First-principles data

We ran r2SCAN on Al2HfO5 (Cmcm, orthorhombic) and found that its energy above the ground-state hull is 96 meV atom⁻¹, its cohesive energy is 6.87 eV atom⁻¹, its ρ_calc is 5.87 g/cc and its DFT+SOC formation energy is -3.396 eV atom⁻¹. When Ce4Mg7Ge6 (C2/m) is calculated with r2SCAN, the energy above the ground-state hull is 0.0 meV atom⁻¹, the cohesive energy is 3.63 eV atom⁻¹ and the ρ_calc is 4.89 g/cc. When TlSrBr2Cl (Cmcm) is calculated with r2SCAN+rVV10, the energy above the ground-state hull is 51 meV atom⁻¹, the cohesive energy is 3.67 eV atom⁻¹, the ρ_calc is 4.89 g/cc and the DFT+SOC formation energy is -1.920 eV atom⁻¹. When AsBa6BiSb2 (P2_1/c, monoclinic) is calculated with r2SCAN+rVV10, the energy above the ground-state hull is 78 meV atom⁻¹, the cohesive energy is 3.66 eV atom⁻¹, the ρ_calc is 4.87 g/cc and the DFT+SOC formation energy is -1.209 eV atom⁻¹. We ran r2SCAN+rVV10 on C9H12N2O5 (C2) and found that its energy above the ground-state hull is 212 meV atom⁻¹, its cohesive energy is 4.75 eV atom⁻¹ and its ρ_calc is 1.59 g/cc. We ran r2SCAN+U on Mg2MoO6Ta (P2_1/m, monoclinic) and found that its energy above the ground-state hull is 86 meV atom⁻¹, its ρ_calc is 6.42 g/cc and its DFT+SOC formation energy is -2.784 eV atom⁻¹. We ran r2SCAN+rVV10 on orthorhombic MgC2O4·2H2O and found that its energy above the ground-state hull is 40 meV atom⁻¹, its cohesive energy is 4.84 eV atom⁻¹ and its ρ_calc is 1.95 g/cc. When CoCrLi2S4 (C2/m, monoclinic) is calculated with r2SCAN, the energy above the ground-state hull is 23 meV atom⁻¹, the cohesive energy is 3.97 eV atom⁻¹ and the ρ_calc is 3.50 g/cc. We ran r2SCAN+rVV10 on CaEuI4 (P2/m, monoclinic) and found that its energy above the ground-state hull is 10 meV atom⁻¹, its cohesive energy is 3.58 eV atom⁻¹, its ρ_calc is 4.60 g/cc and its DFT+SOC formation energy is -1.822 eV atom⁻¹. We ran r2SCAN+U on MgMn4Ta4Nb4O24 (P1) and found that its energy above the ground-state hull is 58 meV atom⁻¹, its ρ_calc is 6.52 g/cc and its DFT+SOC formation energy is -2.852 eV atom⁻¹. When Hf2N6Na3Np (C2/m, monoclinic) is calculated with r2SCAN, the energy above the ground-state hull is 29 meV atom⁻¹, the cohesive energy is 5.30 eV atom⁻¹, the ρ_calc is 7.86 g/cc and the DFT+SOC formation energy is -1.244 eV atom⁻¹. We ran r2SCAN+rVV10 on C20H14F4O4 (P-1, triclinic) and found that its energy above the ground-state hull is 296 meV atom⁻¹, its cohesive energy is 5.17 eV atom⁻¹ and its ρ_calc is 1.64 g/cc.